Calculated properties

| Compound | Symmetry | Theory | Remark | Result |
|---|---|---|---|---|
| BaLaNi2Ru2Ge4 | C222 | MACE-MPA-0 (machine-learned potential) | - | unit cell volume (Z = 2) 393.6 Å³ |
| tetragonal Sr2PbSnO | No. 123 | MACE-MPA-0+D3(BJ) (machine-learned potential) | - | unit-cell volume (Z = 1) 126.4 Å³ |
| hexagonal NaBeP | No. 194 | LDA | - | volume of the conventional unit cell 97.15 Å³; number of atoms in the cell 6 |
| monoclinic Pd5Se2 | No. 15 | r2SCAN | - | conventional cell volume 459.8 Å³; number of atoms in the cell 28; volume per atom 16.42 Å³ |
| rocksalt stannous selenide | - | LDA | - | cell volume 205.4 Å³; number of atoms in the cell 8 |
| rhombohedral NaLiBi2O6 | No. 146 | SevenNet-l3i5 (machine-learned potential) | - | conventional cell volume (hexagonal axes) 422.6 Å³; number of formula units Z 3 |
| tetragonal CsMg4P3 | No. 123 | HSE06 | - | unit cell volume 202.0 Å³; number of atoms in the cell 8 |
| Pd3Se4 | C2/m | PBEsol | - | unit-cell volume (Z = 2) 264.8 Å³; volume per atom 18.91 Å³ |
| tetragonal Li2CrO4 (dilithium chromate) | No. 121 | PBE | - | volume of the conventional unit cell (14 atoms) 182.7 Å³ |
| Pd2PtAg | P4/mmm | N12 | - | unit cell volume (4 atoms) 61.53 Å³ |
| triclinic Cu2ZnNiO5 | No. 1 | r2SCAN+U | - | unit-cell volume (9 atoms) 98.10 Å³ |
| tetragonal SrCu4AsP2 | No. 123 | r2SCAN | - | unit cell volume 127.8 Å³; number of formula units Z 1 |
| hexagonal ScHBrI | No. 186 | r2SCAN+D3(BJ) | - | cell volume V 171.9 Å³; number of atoms in the cell 8 |
| orthorhombic TiNbCo3Al3 | No. 25 | r2SCAN | doubtful | volume of the conventional unit cell (8 atoms) 110.8 Å³ |
| CsPt4Ge3 | P4/mmm | r2SCAN+rVV10 | - | unit-cell volume 171.4 Å³; number of formula units Z 1 |
| Au6LiAg | Cmmm | mBEEF | - | conventional cell volume (Z = 2) 263.1 Å³ |
| AgInSn5 | P4/mmm | PBEsol | - | volume of the unit cell 185.0 Å³; number of formula units Z 1 |
| rhombohedral Ta2W3Mo2 | No. 166 | PBEsol | - | volume of the unit cell (hexagonal axes) 336.5 Å³; number of atoms in the cell 21 |
| trigonal GeSn5C2 | No. 156 | r2SCAN | - | volume of the conventional unit cell (8 atoms) 182.2 Å³ |
| cubic CsKLiAlH6 | No. 216 | PBEsol | - | conventional cell volume 522.4 Å³; number of formula units Z 4; volume per atom 13.06 Å³ |
| orthorhombic TaWSe4 | No. 51 | r2SCAN+rVV10 | - | unit-cell volume (Z = 2) 256.9 Å³ |
| Ba2LaAg6 | P6/mmm | MACE-MPA-0 (machine-learned potential) | - | unit cell volume (9 atoms) 257.1 Å³; volume per atom 28.57 Å³ |
| cubic MgIn3 | No. 221 | mBEEF | - | volume of the conventional unit cell (4 atoms) 96.95 Å³ |
| orthorhombic TaNbC2 | No. 25 | PET-OMAD-S (machine-learned potential) | - | cell volume V 45.31 Å³; number of formula units Z 1 |